Computed values

Within DFT (r2SCAN), ZnPdScO4 (C2/c, No. 15) (at 600 K) is found to have a lattice thermal conductivity (a) of 10 W/(m K), a lattice thermal conductivity (b) of 8.8 W/(m K) and a lattice thermal conductivity (c) of 8.7 W/(m K).

Within r²SCAN+rVV10, P-3m1 Ge2Sb2Te5(0001) on R-3m TlSbTe2(0001) is found to have a work of separation of 0.36 J/m² and a shortest distance across of 3.35 Å.

Within DFT (r2SCAN), the (1-10) surface of BaGa2GeSe6 (P1) is found to have a surface energy of 0.4 J/m2.

GeIn4STe6 (P-3m1, No. 164) was studied in rVV10, where its volume equals 31 Å³/atom.

K2PdCl4 (P4/mmm) was studied in r²SCAN+rVV10, where its mean phonon frequency (K) equals 114 cm-1, its mean phonon frequency (Pd) equals 151 cm-1 and its mean phonon frequency (Cl) equals 174 cm-1.

Within r²SCAN+rVV10 with HSE06 band edges, Pm on Bi's site in skippenite (Bi2TeSe2) (R-3m) (in the growth that favours it most) is found to have a formation energy with Fermi level at valence band top (charge 0) of 0.59 eV.

VNi6Cu (P-6m2, No. 187) was studied in DFT (r2SCAN), where its volume equals 11 Å³/atom.

KSm3Ni2Cu6Si6As2 (P-4m2, No. 115) was studied in DFT (r2SCAN), where its volume equals 17 Å³/atom.